Computed values

magnesium zirconium titanium oxide (Mg2ZrTiO6) (P4/mmm, no. 123) by AM05+U -> unit cell volume 125.0 Å³, number of atoms in the cell 10, volume per atom 12.50 Å³
pentacopper silicide (Cmmm, no. 65) by r²SCAN -> conventional cell volume (12 atoms) 138.6 Å³, volume per atom 11.55 Å³